First-principles data

Task: estimate the r²SCAN+U result for the magnesium nickel oxide MgNi2O4 (I4_1/amd, no. 141) (at 300 K).
Answer: third-order anharmonic force in classically sampled thermal configurations as a percent of the harmonic force 15, four-phonon share of heat-carrying phonon scattering in per cent 2 and tunnelling contribution as a percentage of thermal conductivity 2